DFT results

Calculations on CaZn3SeTeS2 [Pmm2, No. 25] with HSE06 yield a volume of the conventional unit cell of 204.1 Å³ and a number of formula units Z of 1. Calculations on Mg2SeTe [P3m1, No. 156] with PBEsol yield a volume of the conventional unit cell of 118.3 Å³ and a number of atoms in the cell of 4. With MACE-MPA-0 (machine-learned potential), we obtain for YAlP2 [P3m1] a volume of the conventional unit cell of 101.6 Å³ and a number of atoms in the cell of 4. With PET-OMat-S (machine-learned potential), we obtain for Ti3NbSi2 [Fmm2, No. 42] a volume of the conventional unit cell (Z = 4) of 379.9 Å³.